DFT results

cubic TaPt3 in Pm-3m by MS2 → theoretical band gap E_g 0.0 eV
beta-lead(IV) oxide in P42/mnm by Boltzmann equation in r2SCAN → off-diagonal fraction κ_OD/κ_L at 300 K (BTE, r2SCAN) 2.00 %, mode-averaged phonon linewidth normalized by frequency at 300 K with the r2SCAN meta-GGA 1.9 %
Ni5PTe2 in I4/mmm, on the lattice of Ni5AsTe2 by hybrid DFT (HSE06) → density of states within about 0.2 eV of the Fermi energy 0.412 states/eV per atom
tetragonal BaGe2As2 in P42mc, mobile electrons by HSE06 with spin–orbit coupling → Seebeck coefficient at 900 K and a carrier concentration of 1e+18 cm⁻³ -347 μV K⁻¹, Seebeck coefficient at 900 K and a carrier concentration of 1e+19 cm⁻³ -427 μV K⁻¹, Seebeck coefficient at 900 K and a carrier concentration of 1e+20 cm⁻³ -242 μV K⁻¹, Seebeck coefficient at 900 K and a carrier concentration of 1e+21 cm⁻³ -85 μV K⁻¹
tetragonal Ca5In2Sn in I4/mcm by DFT (r2SCAN) → Sn 5p orbital occupancy per atom 4.2, occupied Sn 5p band centre relative to E_F -1.51 eV
tetragonal Pt2AuB2 in I4/mmm by DFT (r2SCAN) → mean net atomic charge of Pt from Bader analysis -0.60 e, mean net atomic charge of Au from Bader analysis -0.26 e, mean net atomic charge of B from Bader analysis 0.73 e
BeO in P42/mnm, Be vacancy by r2SCAN with HSE06 band edges → ZPL energy for electron capture by the -1 charge state 5.72 eV, reorganization energy for electron capture by the q = -1 defect 1.40 eV, average phonon energy for electron capture in charge state -1 112 meV, lower limit of the Huang-Rhys parameter for electron capture at q = -1 12.6, classical barrier for nonradiative electron capture in the -1 charge state 3.31 eV, PL band maximum ħω_max for radiative capture of a CBM electron in charge state -1 4.31 eV
hexagonal Sr2Sn3O8 in P63mc by DFT (r2SCAN) → electron Fröhlich parameter α_e 1.66, binding energy of the electron polaron 104 meV, electron polaron mass 0.49 m₀, hole Fröhlich coupling constant 8.88, average ħω_LO 61 meV
monoclinic Cu9Sc5Se12 in Cm, temperature: 300 by Boltzmann equation in r2SCAN+rVV10 → lattice thermal conductivity (κ_xx + κ_yy + κ_zz)/3 at 300 K (r2SCAN, BTE) 0.98 W/mK, lattice thermal conductivity along the least conductive direction at 300 K (BTE, r2SCAN) 0.88 W/mK, anisotropy factor κ_lat(max)/κ_lat(min) at T = 300 K from the BTE with the r2SCAN meta-GGA 1.19, mean relative spectral width of the phonon modes at 300 K from Boltzmann transport theory at the r²SCAN level 7.12 %, off-diagonal fraction κ_OD/κ_L at 300 K (BTE, r2SCAN) 33.17 %
tetragonal Pt7SnSi2 in I4/mmm, (116) facet by DFT (r2SCAN) → vacuum work function 5.2 eV
monoclinic PbGeI4 in C2/m by r2SCAN+rVV10 → shortest Ge–I distance 3.03 Å, shortest Pb–I distance 3.21 Å
monoclinic Y6ZnTe5 in C2/m by r2SCAN+rVV10 → Y-4d N(E_F) per eV per Y atom 0.60, Zn-3d N(E_F) per eV per Zn atom 0.028, Te-5s N(E_F) per eV per Te atom 0.004, Te-5p N(E_F) per eV per Te atom 0.064
delta-aluminum oxide hydroxide in Pmn21 by DFT (r2SCAN) → average phonon frequency of the Al atoms 422 cm^-1, average phonon frequency of the O atoms 531 cm^-1, average phonon frequency of the H atoms 1686 cm^-1
chalcopyrite zinc silicon arsenide in I-42d by HSE06 with spin-orbit coupling where it matters, averaged at 300 K, over all directions → average hole effective mass (HSE06) 0.37 m₀
tetragonal CuGa2Te4 in P-42m by r2SCAN+rVV10 → electronic density of states N(E_F) with SO coupling 0.46 per eV per atom
monoclinic Ta3Nb6Mo in P21/m by DFT (r2SCAN) → mean net atomic charge of Ta from Bader analysis -0.10 e, mean net atomic charge of Nb from Bader analysis 0.16 e, mean net atomic charge of Mo from Bader analysis -0.68 e